| Formula | Symmetry | Functional | Cell volume V [Å³] | Number of atoms in the cell |
|---|---|---|---|---|
| NiCuCa2N2 | Pmmm | r2SCAN meta-GGA | 89.22 | 6 |